crystal  space group  case  method  remark  result
Sc2HfRh2  No. 164  -  r2SCAN  -  lowest optical phonon at the zone centre (negative if imaginary) 127.5 cm⁻¹
K5AuSb2  No. 166  -  MACE-MPA-0+D3(BJ) (machine-learned potential)  -  lowest optical phonon at the zone centre (negative if imaginary) 33.37 cm⁻¹
NbMoVCrC2  P4mm  -  HSE06  -  lowest optical phonon at the zone centre (negative if imaginary) 167.3 cm⁻¹
In2SnSe4  No. 12  -  PET-OMAD-S (machine-learned potential)  -  lowest optical phonon at the zone centre (negative if imaginary) 52.88 cm⁻¹
Sr2ZnO3  No. 62  -  PBEsol  -  lowest optical phonon at the zone centre (negative if imaginary) 55.60 cm⁻¹; mean electronic relative permittivity 4.168; long-wavelength refractive index (mean over directions) 2.042
TiSnSe4  No. 164  -  rev-vdW-DF2  -  lowest optical phonon at the zone centre (negative if imaginary) 28.79 cm⁻¹
Mg2CdZnO4  P-42m  -  PBEsol+U  -  lowest optical phonon at the zone centre (negative if imaginary) 106.9 cm⁻¹; mean electronic relative permittivity 4.104; long-wavelength refractive index (mean over directions) 2.026
Ba3InO  No. 221  -  PET-OMAD-S (machine-learned potential)  -  lowest optical phonon at the zone centre (negative if imaginary) 35.70 cm⁻¹
V2MoIr  No. 225  -  optB86b-vdW  -  lowest optical phonon at the zone centre (negative if imaginary) 139.3 cm⁻¹
MoSTe  No. 216  -  PET-OMAD-S (machine-learned potential)  -  lowest optical phonon at the zone centre (negative if imaginary) 69.08 cm⁻¹
TiSi  No. 123  using the TiAl cell parameters  r2SCAN  -  lowest optical phonon at the zone centre (negative if imaginary) 158.5 cm⁻¹
Zr2NiPb  No. 11  -  MACE-MPA-0 (machine-learned potential)  doubtful: it relaxed to a cell whose proportions differ from the given one's by over 8%  lowest optical phonon at the zone centre (negative if imaginary) 53.18 cm⁻¹